Compound; Symmetry; Method; Remark; Result; observed
Rh5In6; Immm; r2SCAN; -; "energy above the ground-state hull 6 meV per atom; cohesive energy per atom 4.29 eV/atom; N(E_F) 0.39 per eV per atom; band-structure Sommerfeld coefficient γ_band 10.2 mJ/(mol K²); volumetric mass density 10.31 g/cc"; -
Pt7Ge; Fm-3m; r2SCAN; -; "energy above the ground-state hull 37 meV per atom; cohesive energy per atom 5.58 eV/atom; N(E_F) 1.12 per eV per atom; band-structure Sommerfeld coefficient γ_band 21.20 mJ/(mol K²); volumetric mass density 19.55 g/cc; DFT+SOC formation energy -0.109 eV/atom"; -
YZr3Al8; P3m1; r2SCAN; -; "energy above the ground-state hull 24 meV per atom; cohesive energy per atom 4.74 eV/atom; N(E_F) 0.40 per eV per atom; band-structure Sommerfeld coefficient γ_band 11.3 mJ/(mol K²); volumetric mass density 4.40 g/cc"; -
cementite-type tricobalt carbide (Co3C); -; r2SCAN; -; "energy above the ground-state hull 234 meV per atom; cohesive energy per atom 5.21 eV/atom; N(E_F) 0.82 per eV per atom; band-structure Sommerfeld coefficient γ_band 7.76 mJ/(mol K²); volumetric mass density 8.69 g/cc"; density 8.4 g/cm³
MgGa4Al; P-6m2; r2SCAN; -; "energy above the ground-state hull 87 meV per atom; cohesive energy per atom 2.77 eV/atom; N(E_F) 0.31 per eV per atom; band-structure Sommerfeld coefficient γ_band 4.38 mJ/(mol K²); volumetric mass density 5.00 g/cc"; -
MgCo2Ga; P4/mmm; r2SCAN; -; "energy above the ground-state hull 165 meV per atom; cohesive energy per atom 3.49 eV/atom; N(E_F) 0.49 per eV per atom; band-structure Sommerfeld coefficient γ_band 4.64 mJ/(mol K²); volumetric mass density 6.86 g/cc"; -
ErPdSn; P-62m; r2SCAN; 4f levels left out; "energy above the ground-state hull 0.0 meV per atom; N(E_F) 0.33 per eV per atom; band-structure Sommerfeld coefficient γ_band 2.31 mJ/(mol K²); volumetric mass density 10.25 g/cc; DFT+SOC formation energy -0.981 eV/atom"; -
Ba3PtIn2; C2/c; r2SCAN; -; "energy above the ground-state hull 65 meV per atom; cohesive energy per atom 3.39 eV/atom; N(E_F) 0.69 per eV per atom; band-structure Sommerfeld coefficient γ_band 9.72 mJ/(mol K²); volumetric mass density 6.19 g/cc; DFT+SOC formation energy -0.611 eV/atom"; -
Mg7In2Ga2; C2/m; r2SCAN; -; "energy above the ground-state hull 71 meV per atom; cohesive energy per atom 2.12 eV/atom; N(E_F) 0.32 per eV per atom; band-structure Sommerfeld coefficient γ_band 8.5 mJ/(mol K²); volumetric mass density 3.73 g/cc"; -
HoZn5; P6_3/mmc; r2SCAN; -; "energy above the ground-state hull 13 meV per atom; N(E_F) 0.25 per eV per atom; band-structure Sommerfeld coefficient γ_band 3.48 mJ/(mol K²); volumetric mass density 8.27 g/cc"; -
HoMo3B7; Pnma; r2SCAN; -; "energy above the ground-state hull 0.0 meV per atom; N(E_F) 0.24 per eV per atom; band-structure Sommerfeld coefficient γ_band 6.2 mJ/(mol K²); volumetric mass density 8.05 g/cc"; -
La2Ru2I; P6_3/mmc; r2SCAN+rVV10; -; "energy above the ground-state hull 1 meV per atom; cohesive energy per atom 5.35 eV/atom; N(E_F) 0.31 per eV per atom; band-structure Sommerfeld coefficient γ_band 3.70 mJ/(mol K²); volumetric mass density 7.05 g/cc; DFT+SOC formation energy -0.685 eV/atom"; -
In2Ga9Sn; P4/mmm; r2SCAN; -; "energy above the ground-state hull 160 meV per atom; cohesive energy per atom 2.64 eV/atom; N(E_F) 0.39 per eV per atom; band-structure Sommerfeld coefficient γ_band 11.2 mJ/(mol K²); volumetric mass density 6.66 g/cc; DFT+SOC formation energy 0.161 eV/atom"; -
Mg5Al7O16; P2/m; r2SCAN; -; "energy above the ground-state hull 56 meV per atom; cohesive energy per atom 5.94 eV/atom; N(E_F) 0.22 per eV per atom; band-structure Sommerfeld coefficient γ_band 14.8 mJ/(mol K²); volumetric mass density 3.49 g/cc"; -
Zr2Fe2Ge2C; C2/m; r2SCAN; -; "energy above the ground-state hull 47 meV per atom; cohesive energy per atom 5.68 eV/atom; N(E_F) 0.27 per eV per atom; band-structure Sommerfeld coefficient γ_band 4.41 mJ/(mol K²); volumetric mass density 7.27 g/cc"; -
BaZn6Ga12; R-3m; r2SCAN; -; "energy above the ground-state hull 140 meV per atom; cohesive energy per atom 2.37 eV/atom; N(E_F) 0.32 per eV per atom; band-structure Sommerfeld coefficient γ_band 14.2 mJ/(mol K²); volumetric mass density 6.29 g/cc"; -
Fe2NiPt3; P4/mmm; r2SCAN; -; "energy above the ground-state hull 51 meV per atom; cohesive energy per atom 5.44 eV/atom; N(E_F) 0.93 per eV per atom; band-structure Sommerfeld coefficient γ_band 13.14 mJ/(mol K²); volumetric mass density 15.32 g/cc; DFT+SOC formation energy -0.254 eV/atom"; -
CaPtSn3; I4mm; r2SCAN; -; "energy above the ground-state hull 86 meV per atom; cohesive energy per atom 4.05 eV/atom; N(E_F) 0.28 per eV per atom; band-structure Sommerfeld coefficient γ_band 3.30 mJ/(mol K²); volumetric mass density 7.68 g/cc; DFT+SOC formation energy -0.529 eV/atom"; -
Ca12As5N2; C2/m; r2SCAN+rVV10; -; "energy above the ground-state hull 102 meV per atom; cohesive energy per atom 3.86 eV/atom; N(E_F) 0.31 per eV per atom; band-structure Sommerfeld coefficient γ_band 13.7 mJ/(mol K²); volumetric mass density 2.85 g/cc"; -
YCo3C; Pm-3m; r2SCAN; -; "energy above the ground-state hull 192 meV per atom; cohesive energy per atom 5.22 eV/atom; N(E_F) 0.40 per eV per atom; band-structure Sommerfeld coefficient γ_band 4.70 mJ/(mol K²); volumetric mass density 7.46 g/cc"; -
TaPt2; Cmcm; r2SCAN; -; "energy above the ground-state hull 0.0 meV per atom; cohesive energy per atom 7.26 eV/atom; N(E_F) 0.35 per eV per atom; band-structure Sommerfeld coefficient γ_band 2.49 mJ/(mol K²); volumetric mass density 19.62 g/cc; DFT+SOC formation energy -0.798 eV/atom"; -
SrPd4In2Ga; R-3m; r2SCAN; -; "energy above the ground-state hull 93 meV per atom; cohesive energy per atom 3.85 eV/atom; N(E_F) 0.43 per eV per atom; band-structure Sommerfeld coefficient γ_band 8.08 mJ/(mol K²); volumetric mass density 8.44 g/cc"; -
NbPo2; R3m; r2SCAN+rVV10; -; "energy above the ground-state hull 20 meV per atom; cohesive energy per atom 4.12 eV/atom; N(E_F) 0.22 per eV per atom; band-structure Sommerfeld coefficient γ_band 1.53 mJ/(mol K²); volumetric mass density 9.37 g/cc; DFT+SOC formation energy -0.131 eV/atom"; -
LaPtGa2Ge; I4mm; r2SCAN; -; "energy above the ground-state hull 0.0 meV per atom; cohesive energy per atom 4.77 eV/atom; N(E_F) 0.27 per eV per atom; band-structure Sommerfeld coefficient γ_band 3.15 mJ/(mol K²); volumetric mass density 9.00 g/cc; DFT+SOC formation energy -0.925 eV/atom"; -